{"compound": "rhombohedral Bi", "space_group": "R-3m", "method": "r²SCAN", "volume of the unit cell (hexagonal axes, 6 atoms) [Å³]": 220.2, "volume per atom [Å³]": 36.70}
{"compound": "As3FePSi4", "space_group": "No. 1", "method": "r²SCAN", "volume of the unit cell [Å³]": 156.3, "number of formula units Z": 1}